Task: estimate the r²SCAN result for Ba3Ru(CN)3 in P63/m.
Answer: compression modulus 49 GPa

Q: What does SevenNet-l3i5 (machine-learned potential) give for LiRu3C in Pm-3m (in the LiFe3C lattice)?
A: The compression modulus is 640 GPa.

Q: What does r2SCAN+U give for LuY7Ni4F32 in Cm?
A: The compression modulus is 85 GPa.

Q: What does r²SCAN give for Sr2Pt2ZnAl in Ibam?
A: The compression modulus is 58 GPa.

Q: What does r²SCAN give for SrAlSi5O2N7 in P1?
A: The compression modulus is 152 GPa.

Q: What does r2SCAN+U give for BiMn2O6 in P-31m?
A: The compression modulus is 176 GPa.

Task: estimate the GGA-PBEsol result for ScRh4Al3 in R-3m.
Answer: compression modulus 195 GPa

Task: estimate the r²SCAN result for FeAl6 in Cmcm.
Answer: compression modulus 119 GPa

Task: estimate the r²SCAN result for Ca2Cu3Zn2 in C2/m.
Answer: compression modulus 59 GPa

Q: What does r2SCAN+rVV10 give for BiPdS in P213?
A: The compression modulus is 97 GPa.

Task: estimate the r²SCAN result for Hf3Pt12In in P4/mmm.
Answer: compression modulus 239 GPa

Task: estimate the r²SCAN result for Ba2Zn4In3Ga in P-4m2.
Answer: compression modulus 47 GPa